Calculated properties

| compound | symmetry | functional | largest spin moment within a sphere [μB] |
|---|---|---|---|
| Ta$_2$CrAl$_3$ | R$\bar{3}$m, #166 | r²SCAN | 2.57 |